DFT results

Within r2SCAN+rVV10, Fm-3m Ag(100) on P-3m1 La2O2S(0001) is found to have a shortest distance across of 2.38 Å and an interface dipole of 1.02 eV. Pm-3m HfRu(110) on Pna21 BeSiN2(010) was studied in r2SCAN+rVV10, where its shortest distance across equals 2.12 Å and its interface dipole equals 0.38 eV.